| Compound | Symmetry | Method | Remark | Result |
|---|---|---|---|---|
| perovskite KZnF3 | Pm-3m | r2SCAN+rVV10 | - | net magnetic moment 0.00 μB per formula unit |
| F3HgTl | Pm-3m | HSE06 | - | net moment 0.00 μB/formula unit |
| Ca2InMg3 | R-3m | r2SCAN | - | net magnetic moment 0.00 μB per formula unit |
| Ag5Cl5Hg4P8 | C2/m | r2SCAN | - | net magnetic moment 0.00 μB per formula unit |
| AsLiScSi | P4/nmm | PBEsol | - | magnetic moment 0.00 μB/formula unit |
| Ni2Cu3Zn4Ga | P4/mmm | r2SCAN | - | magnetic moment 0.00 μB per formula unit |
| Al2O6ThYb | Pmn2_1 | r2SCAN | - | total spin moment per formula unit 0.00 μB |
| MnO6Se2 | P2_1/c | r2SCAN+U+rVV10 | - | magnetic moment 3.00 μB/formula unit |
| HoLiMgN4W | I-4 | r2SCAN | 4f moments left out | net magnetic moment 0.00 μB/formula unit |
| Br6RaTh | Pc | r2SCAN+rVV10 | - | total spin moment 0.00 μB/formula unit |
| Ca3H4O8Si2V2 | P-1 | r2SCAN | - | total magnetic moment per formula unit 0.00 μB |
| Ca2O6RuZr | I4/m | WC | another spin order may be lower | total spin moment 1.99 μB per formula unit |
| GaMn2W | Fm-3m | r2SCAN | - | total magnetic moment 5.3 μB/formula unit |
| Au3P4Sc2 | P4/mmm | r2SCAN+rVV10 | - | total magnetic moment 0.00 μB/formula unit |
| Al2S4V | C2/m | r2SCAN | - | total magnetic moment 0.00 μB/formula unit |
| FeSi-type CrSi | - | vdW-DF-cx | - | net moment 0.00 μB/formula unit |
| BaO6RuScSr | F-43m | PBEsol | not the ground state | net moment 2.63 μB/formula unit |
| Fe2NiPt | P3m1 | LDA | another spin order may be lower | magnetic moment 6.19 μB/formula unit |
| Eu3In2P4 | Pnnm | r2SCAN+rVV10 | - | total spin moment 21.0 μB per formula unit |
| Be4KN4Y | P4/mcc | r2SCAN+rVV10 | - | magnetic moment per formula unit 0.00 μB |
| C40 Si2Ta | - | revPBE+D3 | - | total magnetic moment per formula unit 0.00 μB |
| Fe3AlSi | Pm-3m | LDA | another spin order may be lower | net magnetic moment per f.u. 5.06 Bohr magnetons |
| AlCo2Cr | Fm-3m | rSCAN | - | net moment 3.00 μB/formula unit |
| bastnäsite-(Y) (CFO3Y) | - | HSE06 | - | total spin moment per formula unit 0.00 μB |
| Mg2N8Si5 | Cc | r2SCAN | - | total spin moment per formula unit 0.00 μB |
| InP2Sc | P3m1 | r2SCAN+rVV10 | - | net magnetic moment 0.00 μB per formula unit |
| Th3Ir2AgGa3 | P-62m | r2SCAN | - | magnetic moment per formula unit 0.00 μB |
| Br6Cu2Np | P2_1/c | r2SCAN+U+rVV10 | - | total magnetic moment 0.00 μB/formula unit |
| KNbO8Ta2 | Cmcm | r2SCAN+rVV10 | - | net magnetic moment 0.00 μB/formula unit |
| SmMgPO | R-3m | PBEsol | another spin order may be lower | net magnetic moment per f.u. 5.0 Bohr magnetons |
| Co4In4La | P6_3/mmc | PBE | - | total magnetic moment per formula unit 0.00 μB |
| Y2PtO5 | Pnma | r2SCAN | - | magnetic moment per formula unit 0.00 μB |